Simulation summary

When the (110) surface of V2IrTe6 in C2/m (7.7 Å film) is calculated with hybrid DFT (HSE06), the magnetic moment is 0.35 μB/atom. When Cs2KNpCl6 in R-3m is calculated with r2SCAN+U, the cell volume per atom is 37.2 Å³ per atom. When Rh2PdSn2 in P4/mbm, tetragonal is calculated with DFT (r2SCAN), the intensity reflection coefficient at 450 nm is 39 %, the intensity reflection coefficient at 550 nm is 45 %, the intensity reflection coefficient at 633 nm is 45 % and the intensity reflection coefficient at 650 nm is 46 %. When Ag2SnTeS2 in Cmc21 is calculated with r2SCAN+rVV10, the cell volume per atom is 26.7 Å³ per atom. We ran DFT (r2SCAN) on SrYCoO4 in I4mm, tetragonal (remark: signs depend on the cell's orientation) and found that its d31 coefficient for second-harmonic generation is -14.7 pm/V and its d33 coefficient for second-harmonic generation is -5.04 pm/V. We ran r2SCAN+U on Ba2MnNbO6 in I4/mmm, tetragonal and found that its electron effective mass in the ab plane is 0.35 mₑ. When Ag2Te2Se in P-1, triclinic is calculated with r2SCAN+rVV10, the K0 is 34 GPa. When a vacant Ba site in BaAg2MgV2O8 in P-3, trigonal is calculated with r2SCAN with HSE06 band edges (remark: further charges may be stable), the N_unpaired (q = -1) is 1 and the N_unpaired (q = -2) is 0.00. When Si-site B adjacent to N-site C in sinoite (disilicon dinitride oxide) is calculated with hybrid DFT (HSE06) (remark: B_Si–C_N(+2) has rearranged away from the named sites; the host may rearrange around B_Si–C_N(+2); B_Si–C_N can rearrange into a lower defect), the metastable (2+/+) thermodynamic transition level above the valence band edge is 1.08 eV and the metastable (2+/+) thermodynamic transition level below the conduction band edge is 5.52 eV. We ran DFT (r2SCAN) on YScAl6 in P-6m2, hexagonal and found that its distance between nearest aluminum atoms is 2.70 Å, its shortest Sc–Al bond length is 2.98 Å and its shortest Y–Al bond length is 3.02 Å. When Zr-site Er in alpha-zirconium tungstate is calculated with r2SCAN with HSE06 band edges, the emission linewidth at 300 K for electron capture by the 0 charge state is 0.79 eV. When amorphous Ga0.5Ge0.5O1.5N0.17 on 4H-SiC is calculated with r2SCAN with hybrid band edges (remark: a learned potential made the glass), the ΔEv (4H-SiC relative to Ga0.5Ge0.5O1.5N0.17) is 2.345 eV. We ran r2SCAN+rVV10 with HSE06 band edges on monoclinic BiVO4(010) with a ZrB12(100) overlayer (remark: this method failed a lab check: a barrier's change between two metals on one substrate) and found that its hole barrier height is 2.86 eV. We ran optB86b-vdW on Na2ZnGe2S6 in Cc, monoclinic and found that its E_f is -0.75 eV atom⁻¹. When CsHgScCl6 in P312 is calculated with r2SCAN+rVV10 shifted to the HSE06 gap, the refractive index n (λ → ∞) is 1.73, the optical dielectric constant is 3.01, the n at 589 nm is 1.77, the long-wavelength birefringence is 0.030, the birefringence at 589 nm is 0.039 and the νd is 25. We ran DFT (r2SCAN) on NZP-type rubidium zirconium phosphate and found that its optical dielectric constant is 2.89, its ionic part of the relative permittivity is 6.74, its RI is 1.70, its birefringence is 0.031, its reflectivity below the band gap is 0.067 and its high-frequency polarizability α∞ is 24.7 Å³ per formula unit. When Eu5(BO3)3Cl in C2221 is calculated with DFT (r2SCAN), the valence band edge splitting ΔEv between spin channels is 4.12 eV and the energy of the other spin channel's band edge above the conduction band minimum is 0.31 eV. When Ta4Mn in I4/m, tetragonal is calculated with hybrid DFT (HSE06), the E_f is 0.20 eV atom⁻¹. When positive charge carriers (holes) in Mg3BN3 (magnesium boron nitride) in P6_3/mmc, hexagonal is calculated with r2SCAN with spin–orbit coupling, the thermopower at 600 K for a doping level of 1e+18 cm⁻³ is 786 μV/K, the thermopower at 600 K for a doping level of 1e+19 cm⁻³ is 588 μV/K, the thermopower at 600 K for a doping level of 1e+20 cm⁻³ is 389 μV/K and the thermopower at 600 K for a doping level of 1e+21 cm⁻³ is 193 μV/K. When a-(Si0.56Ge0.44)O2 is calculated with r2SCAN+rVV10 (remark: a learned potential made the glass; the cells have voids), the dens. is 2.86 g/cc. When NaAg2PuCl6 in R-3, rhombohedral is calculated with r2SCAN+rVV10, the size of the spin moment per plutonium atom with spin-orbit interaction included is 4.54 μ_B and the total spin moment (SOC included) is 4.85 μB per formula unit. We ran r2SCAN+rVV10 on SrPdSb2 in Cmcm, orthorhombic and found that its real part of the relative permittivity at 633 nm is -1.3 and its imaginary part of the relative permittivity at 633 nm is 10. When Cd2Mg2Se3Te in P3m1, trigonal is calculated with PBE0, the computed electronic band gap is 2.01 eV. We ran DFT (r2SCAN) on Sc2(CN2)3 (scandium carbodiimide) in R-3c, rhombohedral and found that its Fröhlich polaron constant α of conduction electrons is 3.19, its polaron binding energy for electrons is 248 meV and its average longitudinal optical (LO) phonon energy is 76 meV. We ran DFT (r2SCAN) on Pt3Ga in P1 (no spin) and found that its mass per unit volume is 17.86 g/cc, its E_coh is 5.33 eV atom⁻¹ and its DOS at EF is 0.546 per eV per atom. When EuRuB4 in Pbam, orthorhombic is calculated with DFT (r2SCAN), the computed electronic band gap is 0.00 eV. When Sc3GaAl in Cmcm, orthorhombic is calculated with DFT (r2SCAN), the cell volume per atom is 20.1 Å³ per atom. We ran DFT (r2SCAN) on NbSiSb in P4/nmm and found that its density of states at the Fermi level is 0.16 per eV per atom. When Ba2Cd(BO3)2 in C2/m, monoclinic is calculated with DFT (r2SCAN), the Vzz(Ba) is 11.9 ×10²¹ V/m², the ηQ(Ba) is 0.16, the unsigned quadrupole coupling constant (QCC) of Ba is 68.1 MHz, the highest-frequency Ba NQR line is 34.2 MHz, the Vzz(Cd) is 8.72 ×10²¹ V/m² and the ηQ(Cd) is 0.50. When VFeSi in Amm2, orthorhombic is calculated with DFT (r2SCAN), the slope of ln(magnetic moment) vs. ln(volume) is 1.86 and the hydrostatic bulk modulus is 179 GPa. We ran DFT (r2SCAN) on SnTa3(PO4)6 in R3, rhombohedral and found that its hydrostatic pressure coefficient of the energy gap is 24.7 meV/GPa, its computed band gap volume deformation potential is -1.59 eV, its computed direct band gap deformation potential ∂Eg,dir/∂ln V is -1.64 eV and its hydrostatic bulk modulus is 64.5 GPa. When 3R-NbSe2 in R3m (+1% biaxial strain in the (0001) plane, other dimensions held) is calculated with DFT (LDA), the N(E) within ~0.2 eV of EF is 0.906 states/eV per atom, the average Fermi velocity is 2.621 10⁵ m/s, the energy difference ΔE with respect to the unstrained lattice is 2.388 meV atom⁻¹ and the mean in-plane stress σ∥ (positive = tensile) is 1.925 GPa.